[r2SCAN] rhombohedral Lu2NaF7 (R-3m, No. 166): optical dielectric constant calculated with r2SCAN = 2.23